Computed values

compound  symmetry  theory  remark  onset of direct absorption at 1 per μm [eV]  calculated onset above band gap [eV]  onset of direct absorption at 10 per μm [eV]  direct absorption at 589 nm [per μm]  efficiency of an ideal solar cell 0.5 μm thick by direct absorption [%]
CsYCuBr5  C2/c  r2SCAN+rVV10 shifted to the HSE06 gap  -  3.64  0.07  4.07  0.00  0.8
Nb$_2$Eu$_4$Na$_2$K$_2$O$_{13}$  C2/c, No. 15  r2SCAN shifted to the HSE06 gap  -  3.25  0.00  3.59  0.00  2.5
monoclinic silicon pyrophosphate  -  r2SCAN shifted to the HSE06 gap  -  9.17  0.92  9.97  0.00  0.0
monoclinic Cs2Rb3KH6  C2/m  r2SCAN+rVV10 shifted to the HSE06 gap  -  3.61  0.02  4.01  0.00  0.8
beryllium selenide  P4$_2$/mnm, No. 136  r2SCAN shifted to the HSE06 gap  -  4.87  1.13  5.51  0.00  0.0
PaInGe$_2$O$_8$  I-4m2, No. 119  r2SCAN shifted to the HSE06 gap  -  4.82  0.10  4.89  0.00  0.0
zinc bromide  I4$_1$/acd, No. 142  r2SCAN+rVV10 shifted to the HSE06 gap  -  4.54  0.02  5.32  0.00  0.0
NiWO$_9$P$_2$  Pnma, No. 62  r2SCAN+U shifted to the HSE06 gap  -  3.25  0.15  3.84  0.00  2.2
C$_{14}$H$_{20}$N$_2$O$_3$S  P-1, No. 2  r2SCAN+rVV10 shifted to the HSE06 gap  -  4.10  0.02  5.03  0.00  0.0
GaIBr  P1, No. 1  r2SCAN+rVV10 shifted to the HSE06 gap  -  2.93  0.12  3.43  0.00  5.2
ZnNi$_3$P$_4$O$_{14}$  P2$_1$/c, No. 14  r2SCAN+U shifted to the HSE06 gap  -  5.36  0.06  6.45  0.00  0.0
RhY$_2$SbO$_7$  Imma, No. 74  r2SCAN shifted to the HSE06 gap  -  3.69  0.95  4.02  0.00  0.9
Li$_2$NiMnP$_2$O$_8$  P2$_1$/m, No. 11  r2SCAN+U shifted to the HSE06 gap  -  4.35  0.04  4.67  0.00  0.0
AlTbTeO$_6$  P312, No. 149  r2SCAN shifted to the HSE06 gap  4f levels left out  5.77  0.30  6.10  0.00  0.0
YKCs$_2$Cl$_6$  P2$_1$/c, No. 14  r2SCAN+rVV10 shifted to the HSE06 gap  -  6.89  0.14  7.02  0.00  0.0
GaLi$_4$Br$_5$  P3m1, No. 156  r2SCAN+rVV10 shifted to the HSE06 gap  -  3.74  0.82  3.83  0.00  0.6